First-principles data

r2SCAN+rVV10 run on GaS (space group #166), for T = 600 K finished: lattice thermal conductivity (a) = 15 W/(m K), lattice thermal conductivity (b) = 15 W/(m K), lattice thermal conductivity (c) = 1.3 W/(m K)
r2SCAN run on Y2O2(CO3) (space group Cmcm), at 300 K finished: lattice thermal conductivity = 3.9 W/(m K), isotopically pure lattice thermal conductivity = 3.9 W/(m K), lattice thermal conductivity in 100 nm grains = 2.9 W/(m K), lattice thermal diffusivity = 1.6 mm²/s, isochoric heat capacity = 2.37 MJ/(m³ K), heat capacity weighted anharmonic linewidth percent of frequency = 5.2
r2SCAN run on ZnGeAsP (space group #24), for T = 600 K finished: lattice thermal conductivity = 10 W/(m K), isotopically pure lattice thermal conductivity = 10 W/(m K), lattice thermal conductivity in 100 nm grains = 4.7 W/(m K), lattice thermal diffusivity = 5.4 mm²/s, isochoric heat capacity = 1.91 MJ/(m³ K), heat capacity weighted anharmonic linewidth percent of frequency = 1.8
r2SCAN+rVV10 run on Ca4MgSe5 (space group #166), for T = 600 K finished: lattice thermal conductivity = 3.2 W/(m K), isotopically pure lattice thermal conductivity = 3.3 W/(m K), lattice thermal conductivity in 100 nm grains = 2.7 W/(m K), lattice thermal diffusivity = 1.9 mm²/s, isochoric heat capacity = 1.66 MJ/(m³ K), heat capacity weighted anharmonic linewidth percent of frequency = 4.0